Task: estimate the r2SCAN meta-GGA result for Ca3Fe2N4 in Imm2 (at 300 K).
Answer: median free path (heat carriers) 15 nm, median speed (heat carriers) 2.9 km/s and median lifetime (heat carriers) 5.5 ps

Task: estimate the r2SCAN+U result for Na3FeO3 in P21/c (at 300 K).
Answer: median free path (heat carriers) 18 nm, median speed (heat carriers) 3.0 km/s and median lifetime (heat carriers) 5.0 ps